[DFT-r2SCAN] Ti2RhAl3 (space group #194): net magnetization = 0.42 Bohr magnetons per atom
[r²SCAN+rVV10] Rb2Ag2PuSe4 (space group C2/m): calculated min. direct gap = 0.48 eV, calculated E_g^SOC = 0.29 eV
[DFT-HSE06] B2Al2PSb2As (space group #5): average distance from the B site to its 4 nearest neighbors = 2.227 Å
[r²SCAN+U] Ba4MnSb3O12 (space group Im-3m): Sb quadrupolar coupling constant C_Q (absolute value) = 247 MHz, max. NQR freq. (Sb) = 74.2 MHz